Calculations on Ba2As in P-3m1 with r2SCAN yield a ΔE_f of -1.09 eV atom⁻¹.